the bands' velocities (r²SCAN, with PBEsol's spin-orbit correction) run on intermetallic Ta₄W₃Ru (No. 229), spin-orbit: if heavy finished: bare plasma frequency from the r2SCAN functional, after any correction for spin-orbit effects = 5.18 eV
the bands' velocities (r²SCAN, with PBEsol's spin-orbit correction) run on PbSc3Te6 (C2/m), spin-orbit: if heavy finished: bare plasma frequency from the r2SCAN functional, after any correction for spin-orbit effects = 1.96 eV
the bands' velocities (r²SCAN, with PBEsol's spin-orbit correction) run on tantalum molybdenum carbide (TaMoC) (No. 12) finished: bare plasma frequency from the r2SCAN functional, after any correction for spin-orbit effects = 4.45 eV
the bands' velocities (r²SCAN, with PBEsol's spin-orbit correction) run on ScIr3B (Pm-3m) finished: bare plasma frequency from the r2SCAN functional, after any correction for spin-orbit effects = 4.01 eV